## HfRb₂Br₂Cl₄ in No. 139
r²SCAN+rVV10 shifted to the HSE06 gap results
refractive index in the long-wavelength limit: 1.80
ε_∞: 3.23
refractive index n (λ = 589 nm): 1.84
long-wavelength Δn: 0.037
birefringence value (Δn) at λ = 589 nm: 0.044
V_d: 29

## Ba3MgTa2O9 in P-3m1
r²SCAN shifted to the HSE06 gap results
refractive index in the long-wavelength limit: 2.03
ε_∞: 4.14
refractive index n (λ = 589 nm): 2.07
long-wavelength Δn: 0.017
birefringence value (Δn) at λ = 589 nm: 0.019
V_d: 37

## MgI₂·2H₂O in No. 12
r²SCAN+rVV10 shifted to the HSE06 gap results
refractive index in the long-wavelength limit: 1.81
ε_∞: 3.26
refractive index n (λ = 589 nm): 1.85
long-wavelength Δn: 0.092
birefringence value (Δn) at λ = 589 nm: 0.100
V_d: 30

## orthorhombic Sb2Se3 in Pnma
r²SCAN+rVV10 shifted to the HSE06 gap results
refractive index in the long-wavelength limit: 3.21
ε_∞: 10.3
refractive index n (λ = 589 nm): 3.80
long-wavelength Δn: 0.088
birefringence value (Δn) at λ = 589 nm: 0.213
lowest photon energy with direct absorption coefficient α_dir ≥ 1 μm⁻¹: 1.29 eV
measured: refractive index = 4.05 (at 1550 nm, crystalline state, ellipsometry), electronic permittivity = 13.7 (Sb2S3 type, single crystal, in the basal plane, 300 K, infrared reflectivity)

## EuSnSbO6 in P312
r²SCAN shifted to the HSE06 gap results
refractive index in the long-wavelength limit: 1.87
ε_∞: 3.49
refractive index n (λ = 589 nm): 1.91
long-wavelength Δn: 0.029
birefringence value (Δn) at λ = 589 nm: 0.031
V_d: 21

## lead diselenide in No. 58
r²SCAN+rVV10 shifted to the HSE06 gap results
refractive index in the long-wavelength limit: 3.42
ε_∞: 11.7
refractive index n (λ = 589 nm): 3.09
long-wavelength Δn: 1.046
birefringence value (Δn) at λ = 589 nm: 1.701
lowest photon energy with direct absorption coefficient α_dir ≥ 1 μm⁻¹: 1.09 eV

## inverse spinel magnesium ferrite in No. 91
r²SCAN+U shifted to the HSE06 gap results
refractive index in the long-wavelength limit: 2.10
ε_∞: 4.42
refractive index n (λ = 589 nm): 2.20
long-wavelength Δn: 0.014
birefringence value (Δn) at λ = 589 nm: 0.017
V_d: 15
measured: MgFe2O4 (magnesioferrite, Fd-3m): refractive index = 2.39 (at 589 nm)

## CsTi2Cl7 in P21/m
r²SCAN+U+rVV10 shifted to the HSE06 gap results
refractive index in the long-wavelength limit: 1.85
ε_∞: 3.43
refractive index n (λ = 589 nm): 1.91
long-wavelength Δn: 0.101
birefringence value (Δn) at λ = 589 nm: 0.133
V_d: 18

## Pu₂AgO₈ in No. 12
r²SCAN shifted to the HSE06 gap results
refractive index in the long-wavelength limit: 2.56
ε_∞: 6.57
refractive index n (λ = 589 nm): 2.60
long-wavelength Δn: 0.636
birefringence value (Δn) at λ = 589 nm: 1.367
lowest photon energy with direct absorption coefficient α_dir ≥ 1 μm⁻¹: 1.76 eV

## C₆H₂Br₂N₂O in No. 19
r²SCAN+rVV10 shifted to the HSE06 gap results
refractive index in the long-wavelength limit: 1.96
ε_∞: 3.86
refractive index n (λ = 589 nm): 2.11
long-wavelength Δn: 0.361
birefringence value (Δn) at λ = 589 nm: 0.508
V_d: 5.1

## Tl₃Rb₅O in No. 63
r²SCAN shifted to the HSE06 gap + SOC results
refractive index in the long-wavelength limit: 3.66
ε_∞: 13.4
refractive index n (λ = 589 nm): 2.51
long-wavelength Δn: 0.928
birefringence value (Δn) at λ = 589 nm: 0.439
lowest photon energy with direct absorption coefficient α_dir ≥ 1 μm⁻¹: 0.63 eV

## C₁₈H₁₄O in No. 2
r²SCAN+rVV10 shifted to the HSE06 gap results
refractive index in the long-wavelength limit: 1.94
ε_∞: 3.77
refractive index n (λ = 589 nm): 2.10
long-wavelength Δn: 0.511
birefringence value (Δn) at λ = 589 nm: 0.656
lowest photon energy with direct absorption coefficient α_dir ≥ 1 μm⁻¹: 2.61 eV

## ordered NbIrGe₀.₅Si₀.₅ in No. 6
r²SCAN shifted to the HSE06 gap results
refractive index in the long-wavelength limit: 4.11
ε_∞: 16.9
refractive index n (λ = 589 nm): 5.19
long-wavelength Δn: 0.001
birefringence value (Δn) at λ = 589 nm: 0.006
lowest photon energy with direct absorption coefficient α_dir ≥ 1 μm⁻¹: 1.85 eV

## Bi₃LiO₄Cl₂ in No. 38
r²SCAN shifted to the HSE06 gap results
refractive index in the long-wavelength limit: 2.17
ε_∞: 4.71
refractive index n (λ = 589 nm): 2.24
long-wavelength Δn: 0.113
birefringence value (Δn) at λ = 589 nm: 0.126
V_d: 22

## CrSc₃Na₄O₈ in No. 166
r²SCAN+U shifted to the HSE06 gap results
refractive index in the long-wavelength limit: 1.85
ε_∞: 3.44
refractive index n (λ = 589 nm): 1.88
long-wavelength Δn: 0.112
birefringence value (Δn) at λ = 589 nm: 0.121
V_d: 40

## HfTb₂Tl₂Se₆ in No. 12
r²SCAN+rVV10 shifted to the HSE06 gap results
refractive index in the long-wavelength limit: 2.71
ε_∞: 7.32
refractive index n (λ = 589 nm): 3.02
long-wavelength Δn: 0.051
birefringence value (Δn) at λ = 589 nm: 0.110
lowest photon energy with direct absorption coefficient α_dir ≥ 1 μm⁻¹: 2.55 eV